r²SCAN predicts that ScRuSb2 [P4/nmm, #129] has a B0 of 92 GPa.

r2SCAN+rVV10 predicts that HfSi(210) on top of monoclinic HfO2(10-1) has a shortest nearest-neighbor distance across the interface of 2.03 angstrom and an interface dipole potential of 0.485 eV.

r2SCAN shifted to the HSE06 gap gives CaEu(CN2)Cl2 [Cm, #8] a n (λ = 589 nm, E at 25° to c) of 1.76, a n (E ∥ b, λ = 589 nm) of 1.79 and a refractive index at 589 nm in a direction 17° from the a axis of 2.01.

r²SCAN gives Ba4GeBi [C2/c, #15] a N(EF) including spin-orbit coupling of 0.46 per eV per atom.

revM06 gives Ga4SeS3 [C2/m] (C2/m order with 50% unlike pairs) a calculated bandgap energy of 3.81 eV.

r²SCAN gives Ce(AsO4)F [Pnma, #62] an EFG Vzz (F) of 6.00 ×10²¹ V/m² and a (Vxx − Vyy)/Vzz at the F site of 0.52.

HSE06 predicts that MgScPt [Cmcm, #63] (-4.5% biaxial strain in the (001) plane, other dimensions held) has a calculated bandgap energy of 0.00 eV.

r2SCAN+rVV10 and r2SCAN gives Bi4SeS5 [C2/m, #12] an electron Fröhlich coupling constant of 0.792, an electron polaron binding energy of 19 meV, an electron effective mass including polaronic renormalisation of 0.26 m0, a hole Fröhlich parameter αh of 1.44, a hole polaron stabilization energy of 34 meV and a polaronic hole mass of 1.1 m0.

HSE06 predicts that H as an interstitial at the interface of C54-TiSi2(010) on Si(001) (1.35×10¹⁴ per cm²) (remark: an idealized interface; the same calculation in r2SCAN failed its lab check) has a Schottky barrier height change for electrons relative to the clean interface of -0.04 eV.

r²SCAN gives Re3TcC2 [P-3m1, #164] a theoretical density of 16.44 g/cm3, an energy above the lowest-energy combination of other phases of -3 meV atom⁻¹, a crystal binding energy relative to isolated atoms of 7.44 eV per atom and a N(EF) of 0.24 per eV per atom.

r²SCAN predicts that a C interstitial in a-La2O3 (mean over sites) (remark: the same calculation in HSE06 failed its lab check; a learned potential made the glass) has a (4+/3+) CTL above the VBM of 2.89 eV, a (3+/2+) CTL above the VBM of 1.43 eV, a (2+/+) CTL above the VBM of 2.90 eV, a (+/0) CTL above the VBM of 2.72 eV, an acceptor ionization energy (0/−) of 2.53 eV and a (−/2−) CTL above the VBM of 2.68 eV.

r²SCAN gives AgZn2GaO4 [I-42m, #121] (at 300 K) a lattice thermal conductivity (kL) of 3.7 W/m·K, a κL (isotopically pure) of 3.8 W/m·K, a lattice thermal conductivity including grain-boundary scattering (100 nm grains) of 3.1 W/m·K, a lattice component of thermal diffusivity of 1.4 mm²/s, an isochoric heat capacity per unit volume of 2.66 MJ/(m³ K) and an anharmonic linewidth/frequency (heat-capacity-weighted, %) of 2.6.

r²SCAN gives Y3RhIr2Al2Sn [Amm2, #38] a density of states at the Fermi level of 0.57 per eV per atom.

PBE0 predicts that the F–H complex (F_{O}–H_{i}) in sinoite (disilicon dinitride oxide) (remark: the host may rearrange around F_O–H_i(0)) has a (2+/0) CTL above the VBM of 2.32 eV and a (0/2−) CTL above the VBM of 5.62 eV.

HSE06 predicts that CuHg2InSe4 [I-4, #82] (+0.5% biaxial strain in the (001) plane) has a calculated bandgap energy of 0.27 eV.

r²SCAN gives VNi8B2 [C2/m, #12] an orbital-resolved DOS at EF for V 3d (eV⁻¹ per V atom) of 0.92, an orbital-resolved DOS at EF for Ni 3d (eV⁻¹ per Ni atom) of 0.52 and an orbital-resolved DOS at EF for B 2p (eV⁻¹ per B atom) of 0.17.